Simulation summary

Task: estimate the r²SCAN result for CuMg₇O₈ in No. 123.
Answer: principal EFG component Vzz at the Cu site 3.50 ×10²¹ V/m², Cu quadrupolar asymmetry parameter ηQ 0.00, absolute value of the nuclear quadrupole coupling constant of copper 18.6 MHz and highest NQR transition frequency for Cu 9.31 MHz

Q: What does r²SCAN give for Hf₂TiNbO in No. 123?
A: The principal EFG component Vzz at the Hf site is 11.9 ×10²¹ V/m², the Hf quadrupolar asymmetry parameter ηQ is 0.01, the absolute value of the nuclear quadrupole coupling constant of hafnium is 971 MHz, the highest NQR transition frequency for Hf is 208 MHz, the principal EFG component Vzz at the Ti site is -1.23 ×10²¹ V/m² and the Ti quadrupolar asymmetry parameter ηQ is 0.00.

Q: What does r²SCAN+rVV10 give for K₄MgCl₆ in No. 167?
A: The principal EFG component Vzz at the Mg site is -0.02 ×10²¹ V/m², the Mg quadrupolar asymmetry parameter ηQ is 0.00, the absolute value of the nuclear quadrupole coupling constant of magnesium is 0.095 MHz, the highest NQR transition frequency for Mg is 0.028 MHz, the principal EFG component Vzz at the Cl site is 4.07 ×10²¹ V/m² and the Cl quadrupolar asymmetry parameter ηQ is 0.31.

Task: estimate the r²SCAN result for Sc₂HfRu₃ in No. 123.
Answer: principal EFG component Vzz at the Sc site -0.04 ×10²¹ V/m², Sc quadrupolar asymmetry parameter ηQ 0.00, absolute value of the nuclear quadrupole coupling constant of scandium 0.232 MHz, highest NQR transition frequency for Sc 0.050 MHz, principal EFG component Vzz at the Hf site 0.98 ×10²¹ V/m² and Hf quadrupolar asymmetry parameter ηQ 0.00

Q: What does r²SCAN give for K2BaRhO4 in I-4m2?
A: The principal EFG component Vzz at the Ba site is -1.67 ×10²¹ V/m², the Ba quadrupolar asymmetry parameter ηQ is 0.00, the absolute value of the nuclear quadrupole coupling constant of barium is 9.54 MHz, the highest NQR transition frequency for Ba is 4.77 MHz, the principal EFG component Vzz at the Rh site is 13.0 ×10²¹ V/m² and the Rh quadrupolar asymmetry parameter ηQ is 0.00.

Task: estimate the r²SCAN result for Mg₈Ir₂Ga in No. 12.
Answer: principal EFG component Vzz at the Ga site 7.90 ×10²¹ V/m², Ga quadrupolar asymmetry parameter ηQ 0.74, absolute value of the nuclear quadrupole coupling constant of gallium 32.7 MHz and highest NQR transition frequency for Ga 17.8 MHz

Task: estimate the r²SCAN+U result for Sr2MnTiO5 in Ima2.
Answer: principal EFG component Vzz at the Sr site -6.53 ×10²¹ V/m², Sr quadrupolar asymmetry parameter ηQ 0.42, absolute value of the nuclear quadrupole coupling constant of strontium 48.2 MHz, highest NQR transition frequency for Sr 7.91 MHz, principal EFG component Vzz at the Mn site 4.85 ×10²¹ V/m² and Mn quadrupolar asymmetry parameter ηQ 0.18

Task: estimate the r²SCAN result for MnPt₂Zn₂ in No. 65.
Answer: principal EFG component Vzz at the Mn site -2.37 ×10²¹ V/m², Mn quadrupolar asymmetry parameter ηQ 0.80, absolute value of the nuclear quadrupole coupling constant of manganese 18.9 MHz, highest NQR transition frequency for Mn 5.17 MHz, principal EFG component Vzz at the Zn site -3.28 ×10²¹ V/m² and Zn quadrupolar asymmetry parameter ηQ 0.84

Q: What does r²SCAN give for Ba₃LaNb₂O₉ in No. 164?
A: The principal EFG component Vzz at the La site is -14.9 ×10²¹ V/m², the La quadrupolar asymmetry parameter ηQ is 0.00, the absolute value of the nuclear quadrupole coupling constant of lanthanum is 74.2 MHz, the highest NQR transition frequency for La is 15.9 MHz, the principal EFG component Vzz at the Nb site is 0.71 ×10²¹ V/m² and the Nb quadrupolar asymmetry parameter ηQ is 0.00.

Q: What does r²SCAN+rVV10 give for TlAuBr₂ in No. 12?
A: The principal EFG component Vzz at the Tl site is 7.01 ×10²¹ V/m², the Tl quadrupolar asymmetry parameter ηQ is 0.72, the principal EFG component Vzz at the Br site is 32.9 ×10²¹ V/m², the Br quadrupolar asymmetry parameter ηQ is 0.08, the absolute value of the nuclear quadrupole coupling constant of bromine is 246 MHz and the highest NQR transition frequency for Br is 123 MHz.

Q: What does r²SCAN give for MgHfAu₆ in No. 12?
A: The principal EFG component Vzz at the Mg site is 0.45 ×10²¹ V/m², the Mg quadrupolar asymmetry parameter ηQ is 0.01, the absolute value of the nuclear quadrupole coupling constant of magnesium is 2.16 MHz, the highest NQR transition frequency for Mg is 0.648 MHz, the principal EFG component Vzz at the Hf site is 5.13 ×10²¹ V/m² and the Hf quadrupolar asymmetry parameter ηQ is 0.78.

Task: estimate the r²SCAN+rVV10 result for La4SbTe7 in P-4m2.
Answer: principal EFG component Vzz at the Sb site -45.9 ×10²¹ V/m², Sb quadrupolar asymmetry parameter ηQ 0.00, absolute value of the nuclear quadrupole coupling constant of antimony 603 MHz and highest NQR transition frequency for Sb 181 MHz

Q: What does r²SCAN give for Sr₂NiPtZn₆ in No. 225?
A: The principal EFG component Vzz at the Sr site is 0.00 ×10²¹ V/m², the principal EFG component Vzz at the Ni site is 0.00 ×10²¹ V/m², the principal EFG component Vzz at the Pt site is 0.00 ×10²¹ V/m², the principal EFG component Vzz at the Zn site is -13.1 ×10²¹ V/m², the Zn quadrupolar asymmetry parameter ηQ is 0.00 and the absolute value of the nuclear quadrupole coupling constant of zinc is 38.6 MHz.

Task: estimate the r²SCAN result for NbCoPt₂ in No. 123.
Answer: principal EFG component Vzz at the Nb site -3.10 ×10²¹ V/m², Nb quadrupolar asymmetry parameter ηQ 0.00, absolute value of the nuclear quadrupole coupling constant of niobium 24.0 MHz, highest NQR transition frequency for Nb 4.00 MHz, principal EFG component Vzz at the Co site -2.52 ×10²¹ V/m² and Co quadrupolar asymmetry parameter ηQ 0.00

Task: estimate the r²SCAN result for Hf₃RuPd₂ in No. 123.
Answer: principal EFG component Vzz at the Ru site -1.24 ×10²¹ V/m², Ru quadrupolar asymmetry parameter ηQ 0.00, absolute value of the nuclear quadrupole coupling constant of ruthenium 13.8 MHz and highest NQR transition frequency for Ru 4.15 MHz

Task: estimate the r²SCAN result for BaSrZnWO₆ in No. 216.
Answer: principal EFG component Vzz at the Ba site 0.00 ×10²¹ V/m², principal EFG component Vzz at the Sr site 0.00 ×10²¹ V/m², principal EFG component Vzz at the Zn site 0.00 ×10²¹ V/m², principal EFG component Vzz at the W site 0.00 ×10²¹ V/m², principal EFG component Vzz at the O site 2.56 ×10²¹ V/m² and O quadrupolar asymmetry parameter ηQ 0.34

Q: What does r²SCAN give for LaY₂Si₄ in No. 71?
A: The principal EFG component Vzz at the La site is -3.71 ×10²¹ V/m², the La quadrupolar asymmetry parameter ηQ is 0.81, the absolute value of the nuclear quadrupole coupling constant of lanthanum is 18.5 MHz, the highest NQR transition frequency for La is 3.68 MHz, the principal EFG component Vzz at the Y site is 0.71 ×10²¹ V/m² and the Y quadrupolar asymmetry parameter ηQ is 0.62.

Task: estimate the r²SCAN result for Mg₄Ag₂Zn₃ in No. 164.
Answer: principal EFG component Vzz at the Ag site -1.75 ×10²¹ V/m² and Ag quadrupolar asymmetry parameter ηQ 0.02

Task: estimate the r²SCAN+rVV10 result for Cs2Nd2US6 in C2/m.
Answer: principal EFG component Vzz at the Cs site -11.8 ×10²¹ V/m², Cs quadrupolar asymmetry parameter ηQ 0.10, absolute value of the nuclear quadrupole coupling constant of cesium 0.979 MHz and highest NQR transition frequency for Cs 0.210 MHz

Q: What does r²SCAN+rVV10 give for C₂₆H₃₄N₂O₄ in No. 2?
A: The principal EFG component Vzz at the N site is -9.91 ×10²¹ V/m², the N quadrupolar asymmetry parameter ηQ is 0.08, the absolute value of the nuclear quadrupole coupling constant of nitrogen is 4.90 MHz and the highest NQR transition frequency for N is 3.77 MHz.

Task: estimate the r²SCAN result for SrLaMg₂Ni in No. 123.
Answer: principal EFG component Vzz at the Sr site 1.19 ×10²¹ V/m², Sr quadrupolar asymmetry parameter ηQ 0.00, absolute value of the nuclear quadrupole coupling constant of strontium 8.79 MHz, highest NQR transition frequency for Sr 1.46 MHz, principal EFG component Vzz at the La site 4.01 ×10²¹ V/m² and La quadrupolar asymmetry parameter ηQ 0.00

Q: What does r²SCAN give for Mg₂IrSn in No. 194?
A: The principal EFG component Vzz at the Mg site is -0.98 ×10²¹ V/m², the Mg quadrupolar asymmetry parameter ηQ is 0.00, the absolute value of the nuclear quadrupole coupling constant of magnesium is 4.71 MHz, the highest NQR transition frequency for Mg is 1.41 MHz, the principal EFG component Vzz at the Sn site is 31.7 ×10²¹ V/m² and the Sn quadrupolar asymmetry parameter ηQ is 0.00.

Task: estimate the r²SCAN+rVV10 result for BaLaO2Cl in P4mm.
Answer: principal EFG component Vzz at the Cl site 0.63 ×10²¹ V/m², Cl quadrupolar asymmetry parameter ηQ 0.00, absolute value of the nuclear quadrupole coupling constant of chlorine 1.24 MHz and highest NQR transition frequency for Cl 0.619 MHz

Task: estimate the r²SCAN result for CaZrFe₄Si₄ in No. 123.
Answer: principal EFG component Vzz at the Ca site -0.54 ×10²¹ V/m², Ca quadrupolar asymmetry parameter ηQ 0.00, absolute value of the nuclear quadrupole coupling constant of calcium 0.534 MHz, highest NQR transition frequency for Ca 0.114 MHz, principal EFG component Vzz at the Zr site -2.02 ×10²¹ V/m² and Zr quadrupolar asymmetry parameter ηQ 0.00